Calculated properties

formula & space group & method & result \\
\hline
W4Se5Te3 & P3m1 & PBE+D3(BJ) & cell volume 256.0 Å³; number of formula units Z 1 \\
orthorhombic copper antimony disulfide & No. 62 & PBE+D3(BJ) & volume of the unit cell 322.4 Å³; number of formula units Z 4 \\
orthorhombic Mg$_{3}$Ta$_{2}$TiOs$_{6}$ & No. 65 & MS0 & cell volume 360.8 Å³; number of atoms in the cell 24 \\
orthorhombic Ge$_{2}$SbAs$_{3}$ & No. 26 & r2SCAN+rVV10 & conventional cell volume 604.1 Å³; number of atoms in the cell 24; volume per atom 25.17 Å³ \\
orthorhombic RbCoHfF$_{7}$ & No. 63 & PBE+U & unit cell volume (40 atoms) 594.0 Å³; volume per atom 14.85 Å³ \\
YRe4Si2 & Cmmm & r2SCAN+rVV10 & volume of the unit cell 229.9 Å³; number of formula units Z 2 \\
V3PdSb3 & C2/m & r2SCAN+rVV10 & unit-cell volume 535.4 Å³; number of atoms in the cell 28 \\
PtGe & P3m1 & LAK & unit cell volume (Z = 3) 118.4 Å³; volume per atom 19.73 Å³ \\
trigonal palladium ditelluride & No. 164 & DFT (PBEsol) & unit cell volume (3 atoms) 71.67 Å³ \\
orthorhombic CdHg$_{2}$ZnSTe$_{3}$ & No. 38 & DFT (PBEsol) & volume of the conventional unit cell 484.4 Å³; number of formula units Z 2 \\
tetragonal AuGaTe$_{2}$ & No. 129 & PBE+D3(BJ) & volume of the unit cell 190.2 Å³; number of formula units Z 2 \\
RbNaHfF6 & Pna21 & r2SCAN meta-GGA & unit cell volume 613.1 Å³; number of formula units Z 4 \\